| crystal | space group | method | result |
|---|---|---|---|
| K2Co(CO3)2·4H2O | P21/c | r2SCAN+U+rVV10 | closest H–O contact distance 0.98 Å; closest C–O contact distance 1.28 Å; closest Co–O contact distance 2.08 Å; closest K–O contact distance 2.67 Å |
| CsTlFe2Cl8 | C2/m | r2SCAN+U+rVV10 | closest Fe–Cl contact distance 2.20 Å; closest Tl–Cl contact distance 3.21 Å; closest Cs–Cl contact distance 3.47 Å |